Simulation summary

Within DFT (r2SCAN), NpGa3 (space group Pm-3m) is found to have a Ga 4p orbital occupancy per atom of 1.7 and a centre of gravity of the occupied Ga 4p states with respect to the Fermi energy of -2.93 eV.
Within DFT (r2SCAN), Sc2Ni4Ga3 (space group Cmce) is found to have a Sc 3d orbital occupancy per atom of 1.8, a centre of gravity of the occupied Sc 3d states with respect to the Fermi energy of -2.21 eV, a Ni 3d orbital occupancy per atom of 8.9, a centre of gravity of the occupied Ni 3d states with respect to the Fermi energy of -2.09 eV, a Ga 4s orbital occupancy per atom of 1.2 and a centre of gravity of the occupied Ga 4s states with respect to the Fermi energy of -7.26 eV.